DFT results

TaMnPd$_{2}$ (space group I4/mmm)
functional: DFT (LDA)
remark: not the ground state
orbital moment m$_{orb}$ of the most strongly magnetic element: 0.014 μB